When trigonal F6 Ge1 Li1 Na1 (space group P312) is calculated with r²SCAN, the unit cell volume (Z = 1) is 106.4 Å³ and the volume per atom is 11.82 Å³.

When monoclinic Cr3 O8 P2 (space group C2) is calculated with r2SCAN+U+rVV10, the volume of the conventional unit cell (26 atoms) is 291.2 Å³.

When hexagonal Co3 Ge2 (space group P-6m2) is calculated with PET-OMat-S (machine-learned potential), the unit cell volume is 65.02 Å³ and the number of atoms in the cell is 5.

We ran r2SCAN+U+rVV10 on NiMo2Cl8 (space group C2/m) and found that its conventional cell volume is 506.0 Å³, its number of formula units Z is 2 and its volume per atom is 23.00 Å³.

We ran PET-MAD-S 1.6 (machine-learned potential) on orthorhombic Al3 As4 Ga1 (space group Amm2) and found that its unit-cell volume (16 atoms) is 366.3 Å³.

We ran PET-OMAD-S+D3(BJ) (machine-learned potential) on monoclinic Ge1 N8 Si5 (space group Pm) and found that its conventional cell volume is 149.0 Å³ and its number of atoms in the cell is 14.

When triclinic H6 Sr1 Ti2 (space group P-1) is calculated with r²SCAN, the unit cell volume is 765.4 Å³ and the number of formula units Z is 8.

We ran SOGGA on tetragonal Ru4 Sc3 W1 (space group P4/mmm) and found that its volume of the unit cell is 123.8 Å³ and its number of atoms in the cell is 8.

When Cu2HgSiTe4 (space group Pmn21) is calculated with SevenNet-l3i5 (machine-learned potential), the conventional cell volume is 461.2 Å³, the number of atoms in the cell is 16 and the volume per atom is 28.83 Å³.

We ran r²SCAN on CaHf(BO3)2 (space group R-3) and found that its conventional cell volume (hexagonal axes, 30 atoms) is 337.2 Å³.

When rhombohedral Au1 Pt1 (space group R-3m) is calculated with PBEsol, the unit cell volume (hexagonal axes, Z = 3) is 95.53 Å³.

We ran MACE-MPA-0 (machine-learned potential) on AuVF6 (space group R-3) and found that its unit-cell volume (hexagonal axes, Z = 3) is 394.2 Å³.

When orthorhombic Al3 As1 In2 P4 (space group Imm2) is calculated with PET-OMat-S+D3(BJ) (machine-learned potential), the cell volume V is 452.4 Å³ and the number of formula units Z is 2.

We ran r²SCAN on tetragonal Cd3 Mg2 Te6 Zn1 (space group P-4m2) and found that its unit cell volume (12 atoms) is 402.9 Å³.

When hexagonal Cs1 Na1 S1 (space group P63/mmc) is calculated with PBEsol, the unit cell volume is 187.5 Å³ and the number of atoms in the cell is 6.

When L21 MnNi2Sn is calculated with PBE, the conventional cell volume is 222.4 Å³, the number of atoms in the cell is 16 and the volume per atom is 13.90 Å³.